Calculated properties

compound & symmetry & functional & remark & result \\
\hline
PtAu5 & #12 & PBEsol & - & volume of the conventional unit cell 199.3 Å³; number of atoms in the cell 12 \\
Y2CoSnO6 & #14 & r2SCAN+U+rVV10 & - & volume of the conventional unit cell 238.8 Å³; number of formula units Z 2; volume per atom 11.94 Å³ \\
SrLu2O4 (strontium lutetium oxide) & #63 & PBE0 & - & unit-cell volume 397.0 Å³; number of formula units Z 4 \\
CsCaIBr2 & #140 & r2SCAN+rVV10 & - & unit-cell volume 767.0 Å³; number of formula units Z 4 \\
PbGe2Se3 & #63 & r2SCAN+rVV10 & - & volume of the conventional unit cell (24 atoms) 589.2 Å³ \\
Hf4CN2 & #2 & MACE-MPA-0 (machine-learned potential) & - & volume of the unit cell 95.28 Å³; number of atoms in the cell 7 \\
Zn4GeSiS4 & #160 & r2SCAN & - & unit cell volume (hexagonal axes) 603.0 Å³; number of formula units Z 3; volume per atom 20.10 Å³ \\
CsVF3 & #194 & PBE+U & - & unit cell volume (10 atoms) 198.5 Å³ \\
scheelite sodium pertechnetate & - & PBE & - & cell volume 357.1 Å³; number of formula units Z 4 \\
LaRh2Pt3 & #65 & PBEsol & - & unit cell volume 212.7 Å³; number of formula units Z 2; volume per atom 17.72 Å³ \\
tetragonal BaTiO3 & P4mm & r2SCAN & - & unit cell volume 64.74 Å³; number of formula units Z 1; volume per atom 12.95 Å³ \\
La3Zn4Sn2 & #12 & r2SCAN & - & volume of the unit cell 456.7 Å³; number of formula units Z 2 \\
AuTlI3Br & #9 & rVV10 & - & unit cell volume (Z = 4) 917.6 Å³; volume per atom 38.23 Å³ \\
B3Al2As5 & C2 & PET-MAD-S 1.6 (machine-learned potential) & - & cell volume (20 atoms) 340.4 Å³ \\
Ba2ZrTiO6 & #225 & r2SCAN & - & volume of the conventional unit cell 550.5 Å³; number of formula units Z 4 \\
ZrWMo2Se2Te6 & Pm & r2SCAN+rVV10 & - & volume of the conventional unit cell (12 atoms) 308.7 Å³ \\
In2HfBr2I4 & #12 & PBEsol & - & cell volume 638.7 Å³; number of formula units Z 2 \\
Mn2CoNi & I-4m2 & PBEsol & doubtful & volume of the unit cell 85.69 Å³; number of formula units Z 2 \\
La4Ag3In2 & #12 & r2SCAN & - & unit-cell volume (Z = 2) 497.9 Å³ \\
LiCa2SbO & #123 & r2SCAN+D3(BJ) & - & volume of the conventional unit cell (5 atoms) 97.47 Å³ \\
ZrTi3Si4 & #6 & PET-OMat-S (machine-learned potential) & - & conventional cell volume 125.7 Å³; number of formula units Z 1 \\
Ru2B3 & #194 & r2SCAN & - & cell volume 94.40 Å³; number of atoms in the cell 10 \\
HgZn2O3 & #189 & r2SCAN+rVV10 & - & volume of the unit cell 85.32 Å³; number of formula units Z 1 \\
Pt2BeI & P4/nmm & r2SCAN+rVV10 & - & cell volume V (Z = 2) 149.5 Å³ \\